- RbAg3TiSe4 (P-43m): r2SCAN+rVV10 splitting of the top two valence bands 0.00 eV